Calculated properties

* Zr3Ni2PdZn3 [P-62m]: r²SCAN Zr 4d projected DOS at the Fermi level (states/eV per Zr atom) 0.97, Ni 3d projected DOS at the Fermi level (states/eV per Ni atom) 0.37, Pd 4d projected DOS at the Fermi level (states/eV per Pd atom) 0.16, Zn 3d projected DOS at the Fermi level (states/eV per Zn atom) 0.011
* Ca6Cu2Sn7 (010) [C2/m], outermost layer Ca6Cu2Sn7, subsurface Ca6Cu2Sn7: r²SCAN γ_surf 0.85 J/m^2
* gold (111)/SrO-ended cubic perovskite-type strontium titanate (001): r²SCAN+rVV10 (remark: this method failed a lab check: a work of adhesion's change between two substrates) work of interfacial separation per unit area 0.77 J/m^2, W_adh (upper limit 2 × metal surface energy) 0.77 J/m^2, angle of contact 112 °
* Ca5Au4Ge [P4/mmm]: PBEsol minimum optical phonon frequency ω_min at the Γ point (imaginary modes negative) 34.90 cm⁻¹